Calculated properties

Compound  Space group  Method  Unit-cell volume [Å³]  Number of formula units Z
orthorhombic SeO2  Pnma  r²SCAN+rVV10  335.3  8